| Crystal | Symmetry | Theory | Result |
|---|---|---|---|
| La3YO | Pm-3m | SCAN+rVV10 | unit cell volume 137.6 Å³; number of atoms in the cell 5; volume per atom 27.53 Å³ |
| Mg3Hf3NiPd5 | Cmm2 | HSE12s | cell volume V 413.8 Å³; number of formula units Z 2 |
| CoPd2Ni | Cm | optB88-vdW | unit-cell volume 105.9 Å³; number of formula units Z 2; volume per atom 13.23 Å³ |
| LiMn2F6 | P4_2/mnm | PBE | cell volume (18 atoms) 214.6 Å³ |
| RbAlC2O6 | R-3 | HSE06 | volume of the conventional unit cell (hexagonal axes) 369.0 Å³; number of atoms in the cell 30 |
| Cu2SnTe3 | Imm2 | r2SCAN+rVV10 | unit cell volume 338.6 Å³; number of atoms in the cell 12 |
| InP3O9 (indium metaphosphate) | Cc | HSE06 | conventional cell volume 707.2 Å³; number of atoms in the cell 52 |
| SrTiP2O8 | P-3 | vdW-DF3-opt1 | cell volume 147.9 Å³; number of atoms in the cell 12 |